Calculated properties

Al4C2SSe (I-4) by TM => volume of the conventional unit cell 250.2 Å³, number of atoms in the cell 16